| formula | space group | functional | result |
|---|---|---|---|
| bcc Fe | Im-3m | r2SCAN | unit cell volume 23.43 Å³; number of atoms in the cell 2 |
| HfTaGe | I4/mmm | HSE06 | cell volume V 219.2 Å³; number of formula units Z 4 |
| SbSeBr | P3m1 | r2SCAN+D3(BJ) | cell volume (Z = 1) 89.46 Å³; volume per atom 29.82 Å³ |
| NaMo₂N₃ | P6₃/mmc | r2SCAN+rVV10 | unit cell volume 124.7 Å³; number of formula units Z 2 |
| ordered In₀.₂₅Al₀.₇₅P₀.₇₅As₀.₂₅ | P3m1 | HSE06 | unit cell volume 178.7 Å³; number of atoms in the cell 8 |
| A15 Ta3Au | Pm-3n | PBE | conventional cell volume 143.6 Å³; number of atoms in the cell 8 |
| TiAg2Al2 | Cmmm | r2SCAN | volume of the conventional unit cell 325.6 Å³; number of atoms in the cell 20 |
| rock-salt CdTe | Fm-3m | PET-OMat-S (machine-learned potential) | conventional cell volume (Z = 4) 230.9 Å³ |
| Na₂W₃O₁₀ | I4/mmm | r2SCAN | conventional cell volume 364.8 Å³; number of formula units Z 2 |
| Ta₂MoNi | P4/mmm | EAM (force field) | unit-cell volume (Z = 1) 61.94 Å³ |
| HfSiF8 | P-4 | r2SCAN+rVV10 | unit cell volume (20 atoms) 298.8 Å³ |
| BeGaAsTe | P-421m | r2SCAN | volume of the conventional unit cell 362.4 Å³; number of formula units Z 4 |
| Th₂Re₅Si₅ | Amm2 | r2SCAN | cell volume 417.4 Å³; number of formula units Z 2; volume per atom 17.39 Å³ |
| Cu2MnGeSe4 | I-42m | HSE06 | unit cell volume 364.2 Å³; number of atoms in the cell 16; volume per atom 22.76 Å³ |
| HfZrTiSiO₈ | I-4m2 | PBE | volume of the unit cell 282.2 Å³; number of formula units Z 2 |
| EuWO₄ | I4₁/a | RPBE | cell volume (24 atoms) 372.7 Å³; volume per atom 15.53 Å³ |
| Co₂B | I4/mcm | MS2 | unit-cell volume 103.1 Å³; number of atoms in the cell 12 |
| L11 PtCu | R-3m | CHGNet 0.3.0 (machine-learned potential) | volume of the conventional unit cell (hexagonal axes, 6 atoms) 84.06 Å³; volume per atom 14.01 Å³ |
| ordered In₀.₂₅Ga₀.₇₅Sb | Pm | SG4 | conventional cell volume 238.7 Å³; number of atoms in the cell 8 |
| CoAl₂Si₂ | C2/m | r2SCAN | cell volume (Z = 4) 278.2 Å³ |
| ordered Mg₀.₅Zn₀.₅Se₀.₅Te₀.₅ | Pmm2 | r2SCAN | conventional cell volume 110.4 Å³; number of atoms in the cell 4; volume per atom 27.59 Å³ |
| Mg₃ZnO₄ | P4/mmm | PBE | unit cell volume 77.98 Å³; number of formula units Z 1 |
| LaAlTa₂S₈ | Cm | PBE | conventional cell volume (Z = 2) 579.5 Å³ |
| SbF3 | P212121 | r2SCAN+rVV10 | volume of the unit cell 246.2 Å³; number of formula units Z 4 |
| CaPt₃Al₂ | P6/mmm | HSEsol | unit cell volume 103.5 Å³; number of formula units Z 1 |
| layered perovskite K₂NiF₄ | - | PBEsol | unit cell volume 207.5 Å³; number of atoms in the cell 14; volume per atom 14.82 Å³ |
| CdZnS2 | P3m1 | PET-OMat-S (machine-learned potential) | unit cell volume 92.43 Å³; number of formula units Z 1; volume per atom 23.11 Å³ |
| Rb₃PaU₂Se₆ | C2/m | r2SCAN+rVV10 | volume of the conventional unit cell (24 atoms) 749.0 Å³; volume per atom 31.21 Å³ |
| SnSi3O8 | R3m | PBE | volume of the unit cell (hexagonal axes, 36 atoms) 716.0 Å³; volume per atom 19.89 Å³ |
| SmMoO4Cl | C2/m | HSE06 | cell volume (Z = 4) 508.5 Å³ |
| Sc4O3S3 | P2/m | PBEsol | cell volume V 153.0 Å³; number of atoms in the cell 10 |
| Cs2Ba4Ag20Au3 | R3m | r2SCAN+rVV10 | unit-cell volume (hexagonal axes) 2109 Å³; number of atoms in the cell 87; volume per atom 24.24 Å³ |